Computed values

When MnGa2Cl8 (Pc, monoclinic) is calculated with r²SCAN+U+rVV10, the electrons per atom (filled shells, Mn 3d) is 5.2, the band centre from the valence band top (filled shells, Mn 3d) is -2.66 eV, the electrons per atom (filled shells, Ga 4s) is 0.9, the band centre from the valence band top (filled shells, Ga 4s) is -8.10 eV, the electrons per atom (filled shells, Ga 4p) is 1.5 and the electrons per atom (filled shells, Cl 3p) is 5.4.
When PbTiO3 (P21/m) is calculated with PET-MAD-S 1.6+D3(BJ) (machine-learned potential), the bulk modulus is 49 GPa. When PbTiO3 (P4mm) is measured, the bulk modulus is 81.56 GPa.
We ran DFT (r2SCAN) on Y6Rh2S (P21/c, monoclinic) and found that its electrons per atom (filled shells, Y 4d) is 2.0, its band centre from the Fermi level (filled shells, Y 4d) is -1.72 eV, its electrons per atom (filled shells, Rh 4d) is 8.4, its band centre from the Fermi level (filled shells, Rh 4d) is -2.48 eV, its electrons per atom (filled shells, S 3p) is 4.6 and its band centre from the Fermi level (filled shells, S 3p) is -5.13 eV.
When CoPa2ZrS5 (Cmc21, orthorhombic) is calculated with DFT (r2SCAN), the resistivity times mean free path along worst axis is 354 ×10⁻¹⁶ Ω m².
We ran HSE06 + SOC on conduction electrons in ScAlCO (P63mc, hexagonal) and found that its highest power factor over relaxation time (with a coefficient of at least 100 microvolt per K, 300 K) is 20 ×10¹⁰ W/(m K² s).
When KF·2H2O (Pmc21, orthorhombic) is calculated with r²SCAN+rVV10, the hole density of states mass is 7.1 m_e, the effective density of valence states at 300 K is 4.7e+20 per cm³ and the distance to the next valence band is 0.11 eV.
When Pb2Sn2SeSTe2 (P2/m, monoclinic) is calculated with DFT (PBEsol), the shear modulus (Hill average) is 29.03 GPa, the Young's modulus (Hill average) is 73.27 GPa, the highest zone-centre vibration of the computed cell is 176.1 cm⁻¹, the Poisson's ratio (Hill average) is 0.262, the longitudinal speed of sound in a polycrystal is 3.514 km/s and the transverse speed of sound in a polycrystal is 1.996 km/s.
When SrIrGa3 (I4mm, tetragonal) is calculated with DFT (r2SCAN), the energy of formation is -0.6 eV per atom.
When LaScCu2As4 (P4mm, tetragonal) is calculated with DFT (r2SCAN), the wavelength (dip in reflectance) is 610 nm and the reflectance (dip in reflectance) is 45 %.
We ran hybrid DFT (HSE06) on InAl5As3P3 (P3m1, trigonal) and found that its theoretical band gap is 1.3 eV.
When SrGeSe2 (Pmn21, orthorhombic) is calculated with r²SCAN+rVV10, the electrons per atom (filled shells, Ge 4s) is 1.9, the band centre from the valence band top (filled shells, Ge 4s) is -6.60 eV, the electrons per atom (filled shells, Ge 4p) is 1.9, the electrons per atom (filled shells, Se 4p) is 4.9 and the band centre from the valence band top (filled shells, Se 4p) is -2.00 eV.
We ran r²SCAN + SOC on Sr3Ge2As4 (P21/c, monoclinic) and found that its valence spin splitting is 0.00 meV, its valence spin splitting coefficient α is 0.00 eV Å, its conduction spin splitting is 0.00 meV and its conduction spin splitting coefficient α is 0.00 eV Å.
When Ga2Al4P3Sb3 (P-4m2, tetragonal) (ordered P-4m2 structure with 44% unlike-atom pairs) is calculated with AM05, the theoretical smallest direct gap is 0.526 eV.
When La3CuGeSe7 (P63, hexagonal) is calculated with r²SCAN+rVV10 and r²SCAN, the strongest Raman line is 207 cm-1, the strongest Raman line percent of area is 46, the strongest Raman line efficiency is 3400 ×10⁻⁹ per cm per sr, the total Raman efficiency is 7400 ×10⁻⁹ per cm per sr and the mean electronic permittivity is 7.98.
We ran r²SCAN+rVV10 with HSE06 band edges on PbS(100) on a CsPbF3(100) substrate and found that its valence offset (film less substrate) is 0.914 eV and its conduction offset (film less substrate) is -1.40 eV.
We ran DFT (r2SCAN) on BaPt4As6 (C2/c, monoclinic) (300 K) and found that its median free path (heat carriers) is 99 nm, its median speed (heat carriers) is 2.1 km/s and its median lifetime (heat carriers) is 39 ps.
When the 193Ir Mössbauer spectrum of Ba6IrPtAu2 (R3) is calculated with DFT (r2SCAN), the isomer shift against Ir metal (Ir) is 2.97 mm/s.
We ran DFT (PBEsol) on HgHfN2 (R-3m, rhombohedral) and found that its bulk modulus is 170 GPa.
When an arsenic vacancy (V_As) in chalcopyrite MgGeAs2 is calculated with DD-RSH-CAM, the zero phonon line (electron capture at charge 0) is 0.94 eV, the relaxation energy (electron capture at charge 0) is 0.24 eV, the mean phonon energy (electron capture at charge 0) is 21 meV, the lower bound on the Huang Rhys factor (electron capture at charge 0) is 11.0, the classical barrier to nonradiative capture (electron capture at charge 0) is 0.53 eV and the emission peak if radiative (electron capture at charge 0) is 0.71 eV.
We ran r²SCAN with HSE06 band edges on silicon replacing vanadium (Si_V) in alpha-Zn2V2O7 and found that its zero phonon line (electron capture at charge 0) is 2.85 eV, its relaxation energy (electron capture at charge 0) is 0.69 eV, its mean phonon energy (electron capture at charge 0) is 75 meV and its emission peak if radiative (electron capture at charge 0) is 2.16 eV.
When CoPSe (Pmn21, orthorhombic) is calculated with DFT (r2SCAN), the density of states within about 0.2 eV of the Fermi level is 0.040 states/eV per atom.
When AuRhS2 (C2/c, monoclinic) (600 K) is calculated with DFT (r2SCAN), the lattice thermal conductivity is 5.5 W/(m K), the isotopically pure lattice thermal conductivity is 5.5 W/(m K), the lattice thermal conductivity in 100 nm grains is 3.9 W/(m K), the lattice thermal diffusivity is 2.5 mm²/s, the isochoric heat capacity is 2.17 MJ/(m³ K) and the heat capacity weighted anharmonic linewidth percent of frequency is 4.0.
When Na3Cu2AuC6 (C2/m, monoclinic) is calculated with r²SCAN+SOC, the hole mass (harmonic mean over directions) is 1.388 m_e.
When KVNiAs2 (I-4m2, tetragonal) is calculated with DFT (r2SCAN), the electrons per atom (filled shells, K 3p) is 6.0, the band centre from the valence band top (filled shells, K 3p) is -14.71 eV, the electrons per atom (filled shells, V 3d) is 3.9, the band centre from the valence band top (filled shells, V 3d) is -1.99 eV, the electrons per atom (filled shells, Ni 3d) is 8.9 and the band centre from the valence band top (filled shells, Ni 3d) is -1.79 eV.